compound; symmetry; method; energy of mixing from GeO2 and SiO2 in the P42/mnm structure [meV/atom]
SiGeO₄; I4₁md; rigid-ion Morse (force field); 17.89